Within DFT-r2SCAN, Mg3RhAg2 (P-3m1) is found to have a reflectance dip wavelength of 530 nm and a dip reflectance of 58 %.
Ca2P (I4/mmm) was studied in r2SCAN+rVV10, where its reflectance dip wavelength equals 580 nm and its dip reflectance equals 22 %.
trigonal Zr$_{2}$Rh$_{3}$Zn (P$\bar{3}$m1) was studied in DFT-r2SCAN, where its reflectance dip wavelength equals 550 nm and its dip reflectance equals 41 %.
rhombohedral AcRh$_{2}$Sn (R$\bar{3}$m) was studied in DFT-r2SCAN, where its reflectance dip wavelength equals 720 nm and its dip reflectance equals 48 %.
Within DFT-r2SCAN, tetragonal YRu$_{2}$Ge$_{2}$B (P4/mmm) is found to have a reflectance dip wavelength of 500 nm and a dip reflectance of 36 %.
Within DFT-r2SCAN, Mg2ZrZn (P4mm) is found to have a reflectance dip wavelength of 700 nm and a dip reflectance of 55 %.
orthorhombic Ca$_{2}$AuGe$_{3}$ (Fmmm) was studied in DFT-r2SCAN, where its reflectance dip wavelength equals 690 nm and its dip reflectance equals 39 %.
Within DFT-r2SCAN, YScMo2 (P4mm) is found to have a reflectance dip wavelength of 470 nm and a dip reflectance of 49 %.
tetragonal La$_{2}$MgZn (P4/mmm) was studied in DFT-r2SCAN, where its reflectance dip wavelength equals 520 nm and its dip reflectance equals 58 %.
Within DFT-r2SCAN, trigonal Ni$_{2}$In$_{3}$ (P$\bar{3}$m1) is found to have a reflectance dip wavelength of 400 nm and a dip reflectance of 42 %.
Ca3InSn2 (P4/mmm) was studied in DFT-r2SCAN, where its reflectance dip wavelength equals 440 nm and its dip reflectance equals 41 %.
Within DFT-r2SCAN, tetragonal MoCrIr$_{2}$ (P4/mmm) is found to have a reflectance dip wavelength of 460 nm and a dip reflectance of 59 %.
Sr2Rh3ZnSb4 (P-4m2) was studied in DFT-r2SCAN, where its reflectance dip wavelength equals 440 nm and its dip reflectance equals 26 %.
tetragonal CaY$_{4}$Zn$_{5}$ (P4/mmm) was studied in DFT-r2SCAN, where its reflectance dip wavelength equals 430 nm and its dip reflectance equals 48 %.
orthorhombic Y$_{2}$PSe (Pmmn) was studied in DFT-r2SCAN, where its reflectance dip wavelength equals 620 nm and its dip reflectance equals 9 %.
Within DFT-r2SCAN, tetragonal Sc$_{2}$Ni$_{6}$C (P4/mmm) is found to have a reflectance dip wavelength of 440 nm and a dip reflectance of 46 %.
Ti3NbMn (C2/m) was studied in DFT-r2SCAN, where its reflectance dip wavelength equals 400 nm and its dip reflectance equals 56 %.
Within DFT-r2SCAN, tetragonal ScNiPdAu (I$\bar{4}$m2) is found to have a reflectance dip wavelength of 420 nm and a dip reflectance of 45 %.
orthorhombic Ca$_{2}$Ru$_{2}$Zn (Immm) was studied in DFT-r2SCAN, where its reflectance dip wavelength equals 670 nm and its dip reflectance equals 49 %.
Within DFT-r2SCAN, tetragonal SrMg$_{2}$Ga (P4/nmm) is found to have a reflectance dip wavelength of 590 nm and a dip reflectance of 65 %.
tetragonal Sr$_{2}$Au$_{3}$Al$_{4}$Sb (P$\bar{4}$m2) was studied in DFT-r2SCAN, where its reflectance dip wavelength equals 600 nm and its dip reflectance equals 46 %.
Within DFT-r2SCAN, tetragonal Zr$_{4}$AgIn$_{5}$ (P4/mmm) is found to have a reflectance dip wavelength of 550 nm and a dip reflectance of 49 %.
PaHCl2 (P63/mmc) was studied in r2SCAN+rVV10, where its reflectance dip wavelength equals 560 nm and its dip reflectance equals 5 %.
Within r2SCAN+rVV10, trigonal TiTeS (P3m1) is found to have a reflectance dip wavelength of 410 nm and a dip reflectance of 32 %.
rhombohedral Sc$_{2}$Au$_{2}$Zn$_{15}$ (R$\bar{3}$m) was studied in DFT-r2SCAN, where its reflectance dip wavelength equals 600 nm and its dip reflectance equals 54 %.
Within DFT-r2SCAN, tetragonal La$_{2}$Ag$_{4}$InAl$_{3}$ (P$\bar{4}$m2) is found to have a reflectance dip wavelength of 410 nm and a dip reflectance of 37 %.
Within DFT-r2SCAN, orthorhombic Tm$_{3}$Cu$_{4}$Ge$_{4}$ (Immm) is found to have a reflectance dip wavelength of 520 nm and a dip reflectance of 43 %.
Within DFT-r2SCAN, Na2HgPb (F-43m) is found to have a reflectance dip wavelength of 400 nm and a dip reflectance of 57 %.
Within DFT-r2SCAN, orthorhombic ScPtSi$_{3}$ (Cmmm) is found to have a reflectance dip wavelength of 540 nm and a dip reflectance of 47 %.
orthorhombic YAgSi$_{2}$ (Cmcm) was studied in DFT-r2SCAN, where its reflectance dip wavelength equals 480 nm and its dip reflectance equals 49 %.
orthorhombic NaCuZrTeSe$_{2}$ (Cmcm) was studied in DFT-r2SCAN, where its reflectance dip wavelength equals 390 nm and its dip reflectance equals 22 %.
tetragonal NiCuZn$_{2}$ (P4/mmm) was studied in DFT-r2SCAN, where its reflectance dip wavelength equals 660 nm and its dip reflectance equals 45 %.